Computed values

Q: What does DFT-r2SCAN give for CaCu6Ga2 (P4/mmm)?
A: The average Ca Bader charge is 1.40 e, the average Cu Bader charge is -0.13 e and the average Ga Bader charge is -0.30 e.

Q: What does DFT-r2SCAN give for AuFeLa3 (C2/m)?
A: The average La Bader charge is 0.92 e, the average Fe Bader charge is -1.10 e and the average Au Bader charge is -1.67 e.

Q: What does DFT-r2SCAN give for Ta4AgS8 (P63/mmc)?
A: The average Ag Bader charge is 0.57 e, the average Ta Bader charge is 1.80 e and the average S Bader charge is -0.97 e.

Q: What does r²SCAN+rVV10 give for Li2YNpTe4 (P2/m)?
A: The average Li Bader charge is 0.91 e, the average Y Bader charge is 1.86 e, the average Np Bader charge is 1.65 e and the average Te Bader charge is -1.33 e.

Task: estimate the DFT-r2SCAN result for In2Zn (Fm-3m).
Answer: average Zn Bader charge -0.25 e and average In Bader charge 0.13 e

Task: estimate the DFT-r2SCAN result for Cu7Ca3Si4 (C2/m).
Answer: average Ca Bader charge 1.38 e, average Cu Bader charge -0.34 e and average Si Bader charge -0.44 e

Q: What does DFT-r2SCAN give for Nb3Hf2MgN6 (C2/m)?
A: The average Mg Bader charge is 1.72 e, the average Hf Bader charge is 2.23 e, the average Nb Bader charge is 1.76 e and the average N Bader charge is -1.91 e.

Task: estimate the DFT-r2SCAN result for BaK2Sb2O7 (I4/mmm).
Answer: average K Bader charge 0.85 e, average Ba Bader charge 1.58 e, average Sb Bader charge 3.03 e and average O Bader charge -1.33 e

Q: What does r²SCAN+rVV10 give for Bi12Pt4Sr (Im-3)?
A: The average Sr Bader charge is 1.39 e, the average Pt Bader charge is -0.89 e and the average Bi Bader charge is 0.18 e.

Q: What does DFT-r2SCAN give for BeCd3S4 (I-42m)?
A: The average Cd Bader charge is 0.93 e, the average Be Bader charge is 1.68 e and the average S Bader charge is -1.12 e.

Q: What does DFT-r2SCAN give for AgBaSi (P213)?
A: The average Ba Bader charge is 1.24 e, the average Ag Bader charge is -0.68 e and the average Si Bader charge is -0.56 e.

Q: What does r²SCAN+U give for Mn4Ho8Ba5O21 (I4/m)?
A: The average Ba Bader charge is 1.52 e, the average Ho Bader charge is 2.14 e, the average Mn Bader charge is 1.41 e and the average O Bader charge is -1.44 e.

Q: What does r²SCAN+rVV10 give for Cs4K2BiAs (P-6m2)?
A: The average Cs Bader charge is 0.61 e, the average K Bader charge is 0.70 e, the average Bi Bader charge is -1.89 e and the average As Bader charge is -1.95 e.

Q: What does DFT-r2SCAN give for Mo2SmCsO8 (P-3m1)?
A: The average Cs Bader charge is 0.91 e, the average Sm Bader charge is 2.33 e, the average Mo Bader charge is 2.73 e and the average O Bader charge is -1.09 e.

Q: What does r²SCAN+rVV10 give for C9H17NO3 (P-1)?
A: The average C Bader charge is 0.32 e, the average H Bader charge is 0.12 e, the average O Bader charge is -1.22 e and the average N Bader charge is -1.32 e.

Task: estimate the DFT-r2SCAN result for Ga5Pd2La (Immm).
Answer: average La Bader charge 1.56 e, average Pd Bader charge -1.01 e and average Ga Bader charge 0.09 e

Q: What does r²SCAN+rVV10 give for ordered Ba0.25Sr0.25Ca0.5Cl2 (P2/m)?
A: The average Ba Bader charge is 1.62 e, the average Sr Bader charge is 1.64 e, the average Ca Bader charge is 1.62 e and the average Cl Bader charge is -0.81 e.

Task: estimate the DFT-r2SCAN result for PdGa4 (P-421c).
Answer: average Pd Bader charge -0.70 e and average Ga Bader charge 0.18 e

Q: What does DFT-r2SCAN give for Rh3Te2 (P21/m)?
A: The average Rh Bader charge is -0.20 e and the average Te Bader charge is 0.30 e.

Q: What does DFT-r2SCAN give for RhRu (P-3m1)?
A: The average Ru Bader charge is 0.09 e and the average Rh Bader charge is -0.09 e.

Task: estimate the DFT-r2SCAN result for Ni5SrSi3 (Cmcm).
Answer: average Sr Bader charge 1.38 e, average Ni Bader charge -0.40 e and average Si Bader charge 0.21 e

Q: What does r²SCAN+U+rVV10 give for Cs2MnBr5 (P4/mmm)?
A: The average Cs Bader charge is 0.86 e, the average Mn Bader charge is 1.43 e and the average Br Bader charge is -0.63 e.

Q: What does DFT-r2SCAN give for OsLiNa4O6 (C2/m)?
A: The average Na Bader charge is 0.87 e, the average Li Bader charge is 0.91 e, the average Os Bader charge is 2.75 e and the average O Bader charge is -1.19 e.

Q: What does r²SCAN+rVV10 give for Bi2ZnCaK2 (Ibam)?
A: The average K Bader charge is 0.75 e, the average Ca Bader charge is 1.32 e, the average Zn Bader charge is 0.19 e and the average Bi Bader charge is -1.50 e.